Simulation summary

[r2SCAN+SOC] RbNdTe₂ (space group No. 166), n-type conduction: absolute Seebeck coefficient S(T = 600 K) at doping level N = 1e+18 cm⁻³ = -623 μV K⁻¹, absolute Seebeck coefficient S(T = 600 K) at doping level N = 1e+19 cm⁻³ = -425 μV K⁻¹, absolute Seebeck coefficient S(T = 600 K) at doping level N = 1e+20 cm⁻³ = -234 μV K⁻¹, absolute Seebeck coefficient S(T = 600 K) at doping level N = 1e+21 cm⁻³ = -85 μV K⁻¹
[r2SCAN+SOC] HfMo2O8 (space group P-3m1), holes: absolute Seebeck coefficient S(T = 600 K) at doping level N = 1e+18 cm⁻³ = 852 μV K⁻¹, absolute Seebeck coefficient S(T = 600 K) at doping level N = 1e+19 cm⁻³ = 653 μV K⁻¹, absolute Seebeck coefficient S(T = 600 K) at doping level N = 1e+20 cm⁻³ = 455 μV K⁻¹, absolute Seebeck coefficient S(T = 600 K) at doping level N = 1e+21 cm⁻³ = 259 μV K⁻¹
[r2SCAN+SOC] SrAu₂F₈ (space group No. 97), n-type conduction: absolute Seebeck coefficient S(T = 600 K) at doping level N = 1e+18 cm⁻³ = -785 μV K⁻¹, absolute Seebeck coefficient S(T = 600 K) at doping level N = 1e+19 cm⁻³ = -587 μV K⁻¹, absolute Seebeck coefficient S(T = 600 K) at doping level N = 1e+20 cm⁻³ = -389 μV K⁻¹, absolute Seebeck coefficient S(T = 600 K) at doping level N = 1e+21 cm⁻³ = -194 μV K⁻¹
[HSE06+SOC] CaBeB₂O₅ (space group No. 14), n-type conduction: absolute Seebeck coefficient S(T = 600 K) at doping level N = 1e+18 cm⁻³ = -556 μV K⁻¹, absolute Seebeck coefficient S(T = 600 K) at doping level N = 1e+19 cm⁻³ = -359 μV K⁻¹, absolute Seebeck coefficient S(T = 600 K) at doping level N = 1e+20 cm⁻³ = -178 μV K⁻¹, absolute Seebeck coefficient S(T = 600 K) at doping level N = 1e+21 cm⁻³ = -71 μV K⁻¹
[HSE06+SOC] Sr(ClO₃)₂ (space group No. 43), p-type conduction (remark: The holes are so heavy that they may hop rather than move in bands, which the calculation assumes): absolute Seebeck coefficient S(T = 600 K) at doping level N = 1e+18 cm⁻³ = 830 μV K⁻¹, absolute Seebeck coefficient S(T = 600 K) at doping level N = 1e+19 cm⁻³ = 632 μV K⁻¹, absolute Seebeck coefficient S(T = 600 K) at doping level N = 1e+20 cm⁻³ = 433 μV K⁻¹, absolute Seebeck coefficient S(T = 600 K) at doping level N = 1e+21 cm⁻³ = 234 μV K⁻¹
[HSE06+SOC] I-Cu2WS4 (space group I-42m), electrons: absolute Seebeck coefficient S(T = 600 K) at doping level N = 1e+18 cm⁻³ = -698 μV K⁻¹, absolute Seebeck coefficient S(T = 600 K) at doping level N = 1e+19 cm⁻³ = -500 μV K⁻¹, absolute Seebeck coefficient S(T = 600 K) at doping level N = 1e+20 cm⁻³ = -308 μV K⁻¹, absolute Seebeck coefficient S(T = 600 K) at doping level N = 1e+21 cm⁻³ = -153 μV K⁻¹
[r2SCAN+SOC] P₂TeO₆F₂ (space group No. 147), n-type conduction (remark: The electrons are so heavy that they may hop rather than move in bands, which the calculation assumes): absolute Seebeck coefficient S(T = 600 K) at doping level N = 1e+18 cm⁻³ = -778 μV K⁻¹, absolute Seebeck coefficient S(T = 600 K) at doping level N = 1e+19 cm⁻³ = -580 μV K⁻¹, absolute Seebeck coefficient S(T = 600 K) at doping level N = 1e+20 cm⁻³ = -381 μV K⁻¹, absolute Seebeck coefficient S(T = 600 K) at doping level N = 1e+21 cm⁻³ = -182 μV K⁻¹
[r2SCAN+SOC] PtGeSe₃ (space group No. 12), p-type conduction (remark: The undoped crystal's own electrons and holes change the coefficient by 10 μV/K or more up to 10¹⁸ per cm³ at 900 K, and the second set's often at heavier doping and lower temperature too. Those values hang on the gap, and on giving electrons and holes the same relaxation time. r2SCAN usually makes a gap too narrow. HSE06 gives these bands a gap of 1.34 eV): absolute Seebeck coefficient S(T = 600 K) at doping level N = 1e+18 cm⁻³ = 573 μV K⁻¹, absolute Seebeck coefficient S(T = 600 K) at doping level N = 1e+19 cm⁻³ = 376 μV K⁻¹, absolute Seebeck coefficient S(T = 600 K) at doping level N = 1e+20 cm⁻³ = 187 μV K⁻¹, absolute Seebeck coefficient S(T = 600 K) at doping level N = 1e+21 cm⁻³ = 49 μV K⁻¹